DFT results

At the r2SCAN level, Ag8SeS2 [C2/m] shows an atomic volume of 19.7 Å^3/atom. At the r2SCAN level, KLuCr2O8 [P-3m1] shows an atomic volume of 17.0 Å^3/atom. According to HSE06+D3(BJ), ordered Hf0.5Zr0.5Se0.5Te1.5 [Cm] has an atomic volume of 27.1 Å^3/atom. According to r2SCAN, Sc2PtAu [Pmc21] has an atomic volume of 19.3 Å^3/atom. According to rVV10, ordered TiS1.5Te0.5 [P3m1] has an atomic volume of 21.6 Å^3/atom. According to SG4, B2AsN [P-4m2] (+1.5% biaxial strain in the (001) plane) has an atomic volume of 9.6 Å^3/atom. At the PET-MAD-S 1.6+D3(BJ) (machine-learned potential) level, ordered Cd0.5Hg0.5Se [Cm] ((001) biaxial strain, ε = +0.75%) shows an atomic volume of 29.0 Å^3/atom. According to OFR2, CrPd2Ag [P4/mmm] has an atomic volume of 14.9 Å^3/atom. At the r2SCAN level, Ti2TaAu2N2 [R-3m] shows an atomic volume of 13.3 Å^3/atom. According to HSE12, CaFe2Si2 [I4/mmm] (-1% strain applied along the [100] axis) (remark: doubtful) has an atomic volume of 17.1 Å^3/atom. At the r2SCAN level, Rh2ZnGe [Fm-3m] shows an atomic volume of 13.5 Å^3/atom. According to r2SCAN, Y3CuSiSe7 [P63] has an atomic volume of 23.1 Å^3/atom.